Calculated properties

We ran r²SCAN+rVV10 on ordered Cs0.5Rb0.5SrBi (No. 99) and found that its effective mass of holes in the a–b plane is 1.8 m₀ and its hole effective mass along the c axis is 0.82 m₀.
We ran r2SCAN on stannum indium sulfide (In4SnS8) (No. 160) and found that its effective mass of holes in the a–b plane is 3.5 m₀ and its hole effective mass along the c axis is 1.6 m₀.